With r²SCAN, we obtain for rhombohedral Nb2V2HfN5 (R3m, no. 160) a unit cell volume (hexagonal axes) of 302.5 Å³ and a number of atoms in the cell of 30.